Computed values

Crystal	Symmetry	Case	Method	Remark	Result	experiment
stannite CuZn2InS4	I-42m	-	DFT (r2SCAN)	-	theoretical density 4.46 g/cc; energy above the lowest-energy combination of other phases 5 meV per atom; atomisation energy per atom 3.43 eV/atom	-
BaSrPt2Sn6	Amm2	-	hybrid DFT (HSE06)	-	heat of formation -0.71 eV/atom	-
Si2N2O(110) [Cmc21]/RhF3(01-12) [R-3c]	-	-	r²SCAN+rVV10	-	interfacial work of separation 2.10 J/m2; minimum atom–atom distance between film and substrate 1.75 Å; dipole potential step across the interface -1.30 eV	-
Bi(0001) on TiSi(210) (FeB structure)	-	-	r²SCAN+rVV10	-	interfacial work of separation 0.81 J/m2; work of adhesion (lesser of the work of separation and twice the metal surface energy) 0.62 J/m2; wetting angle θ 0 °; interfacial separation 2.36 Å	-
C4H8N12O6	P21/c, #14	-	r²SCAN+rVV10	-	heat of formation -0.12 eV/atom	-
Y3Mn2N6	I4/mmm	-	DFT (r2SCAN)	-	heat of formation -1.18 eV/atom	-
Zn0.75Cd0.25Se0.6875Te0.3125/MgSSe (Se fraction 0.625) on InP(110)	-	-	HSE06 with spin–orbit coupling	-	CBO (second layer − the first layer) 0.592 eV; VBO (first layer − the second layer) 1.442 eV; theoretical Eg(first layer) 1.607 eV; theoretical Eg(second layer) 3.640 eV	-
half-Heusler ErAuSn	F-43m, #216	-	DFT (r2SCAN)	-	average phonon frequency of the Er atoms 111 cm⁻¹; average phonon frequency of the Au atoms 95 cm⁻¹; average phonon frequency of the Sn atoms 127 cm⁻¹	-
Ag6Mo10O33	P-1, #2	O-site vacancy (V_O), site 2i at 0.11 0.67 0.02, in equilibrium with the phases into which the crystal would decompose	r²SCAN with HSE06 band edges	further charges may be stable	formation energy in the +2 charge state with the Fermi level at the valence band maximum -1.59 eV; formation energy in the +1 charge state with the Fermi level at the valence band maximum 0.52 eV; formation energy in the 0 charge state with the Fermi level at the valence band maximum 2.69 eV	-
kalicinite (potassium bicarbonate)	-	-	r²SCAN+rVV10	-	E_above_hull 0.0 meV per atom; atomisation energy per atom 4.92 eV/atom; theoretical density 2.28 g/cc	density 2.2 g/cm³
Ca2ScNi9	R-3m, #166	-	DFT (r2SCAN)	-	Sc 3d orbital occupancy per atom 1.8; centre of gravity of the occupied Sc 3d states with respect to the Fermi energy -2.47 eV; Ni 3d orbital occupancy per atom 8.9; centre of gravity of the occupied Ni 3d states with respect to the Fermi energy -1.93 eV	-
La3Ge6N11	P4bm	-	DFT (r2SCAN)	-	me* 1.50 mₑ	-